First-principles data

Q: What does r2SCAN + spin-orbit coupling give for KMgH9C2O10 (P-1)?
A: The spin-orbit-induced spin splitting in the valence band is 0.00 meV, the VB spin-splitting coefficient α is 0.00 eV Å, the SOC-induced conduction-band spin splitting is 0.00 meV and the CB spin-splitting coefficient α is 0.00 eV Å.

Task: estimate the r2SCAN+rVV10 result for Y2TeSe2 (Immm, No. 71).
Answer: average volume per atom 31.6 A^3/atom

Task: estimate the DFT (r2SCAN) result for SnIr3Mg2 (R-3m, No. 166).
Answer: maximum ρλ over the transport axes 22.0 ×10⁻¹⁶ Ω m² and spin polarization of the current 19 %

Task: estimate the r2SCAN + spin-orbit coupling result for conduction electrons in Sr2As6O11 (P1, No. 1).
Answer: Seebeck coefficient α for a doping density of 1e+18/cm³ at 900 K -735 μV/K, Seebeck coefficient α for a doping density of 1e+19/cm³ at 900 K -537 μV/K, Seebeck coefficient α for a doping density of 1e+20/cm³ at 900 K -338 μV/K and Seebeck coefficient α for a doping density of 1e+21/cm³ at 900 K -137 μV/K